Simulation summary

compound, symmetry, method, N(E_F) [per eV per atom]
Ti2Pd4Au3, C2/m, r2SCAN meta-GGA, 0.53
Sc3Pd2In, P4/mmm, r2SCAN meta-GGA, 0.59
Ba5ScTi4O15, Cm, r2SCAN meta-GGA, 0.28
CaMnP2, Pnma, r2SCAN meta-GGA, 0.048
Hf2NbNi, P4/mmm, r2SCAN meta-GGA, 0.90
Pt7AlSn2, I4/mmm, r2SCAN meta-GGA, 0.48
La8ZnBi5, I-4, r2SCAN+rVV10, 0.98
In8Sn, I4/mmm, r2SCAN meta-GGA, 0.38
NbNiS2, P2_1/c, r2SCAN+rVV10, 0.16
BaZn4, I4/mmm, r2SCAN meta-GGA, 0.59
Mn, R3c, r2SCAN meta-GGA, 0.55
Sc2RhCuIn4, Amm2, r2SCAN meta-GGA, 0.41
Zr2CuC, Cmcm, r2SCAN meta-GGA, 0.60
La4Ag3Ga, P4/mmm, r2SCAN meta-GGA, 0.70
Ca2MgPt2, C2/c, r2SCAN meta-GGA, 0.36
Sc6RhPd2, Immm, r2SCAN meta-GGA, 0.80